Calculated properties

formula, symmetry, system, functional, result
Li9Mg3(PO4)4F3, P63, -, r²SCAN, enthalpy of formation -2.80 eV per atom
Ga3AlSb4, P-43m, magnesium dopant on an aluminum site, DD-RSH-CAM, transition level ε(0/-1) measured from the VBM 0.02 eV; transition level ε(0/-1) measured down from the CBM 1.07 eV
Ni2AuAl, Pmmn, -, r²SCAN, total DOS at the Fermi energy calculated with SOC 0.42 per eV per atom
RbNdTe2, R-3m, -, r2SCAN+rVV10, bulk elastic modulus 30 GPa